Within r²SCAN, Mg3Mn4S8 [C2/m] (remark: has imaginary modes) is found to have a largest imaginary phonon frequency of -73 cm^-1 and a highest phonon frequency ω_max of 346 cm^-1.

HfSn3O8 [P422] was studied in rVV10, where its calculated smallest direct gap equals 1.125 eV.

Within r²SCAN, LuSi2TaO8 [I-4m2] (on the lattice of LaSi2TaO8) is found to have an average nearest-neighbor distance of 1.752 Å and an average of the 8 shortest interatomic distances from the Lu site of 2.326 Å.

Within mBEEF, a (001)-oriented surface of KTlCl4 [I41/a] (3.8 Å slab) is found to have a surface electron affinity (EA) of 4.7 eV.

glassy Ga26S74 (at.%) was studied in r²SCAN+rVV10 (remark: a learned potential made the glass), where its material density equals 2.80 g/cm3.

A sulfur-on-zinc antisite defect (S_Zn) in HgZn2S3 [Fdd2] (Wyckoff position 8a (0, 0, 1.0)) was studied in r²SCAN with HSE06 band edges, where its ε(+2/+1) − Ev equals 0.46 eV, its Ec − ε(+2/+1) equals 1.64 eV, its ε(+1/0) − Ev equals 0.92 eV, its Ec − ε(+1/0) equals 1.18 eV, its ε(0/-1) − Ev equals 1.61 eV and its Ec − ε(0/-1) equals 0.50 eV.

Within r²SCAN, Na3Ag3CdCl8 [R-3m] is found to have a zz component of the Cd electric-field-gradient tensor in its principal axis system of 0.126 ×10²¹ V/m² and an EFG asymmetry parameter η at the Cd site of 0.06.

Within r²SCAN+rVV10, Ag2Ge3Br8 [C2/m] is found to have a splitting of the top two valence bands of 0.41 eV.